## Al₂Au₄Co₂Si (I4/mmm, no. 139)
DFT (r2SCAN) results
remark: the magnetic order is undecided
magnetic moment: 0.14 μB per atom

## GdTlNa₂I₆ (C2, no. 5)
r2SCAN+rVV10 results
μ_0M_s: 0.20 T

## Pd3Pt4Zn (C2/m)
DFT (r2SCAN) results
real part of the dielectric constant at a wavelength of 633 nm: -16
optical dielectric constant (imaginary part, 633 nm): 19

## GeSiTe glass (atomic ratio Ge:Si:Te = 26:39:35)
r2SCAN+rVV10 results
remark: a learned potential made the glass
harmonic vibrational heat capacity per unit mass at 500 K: 0.322 kJ/(kg K)
harmonic vibrational heat capacity per unit mass at 600 K: 0.326 kJ/(kg K)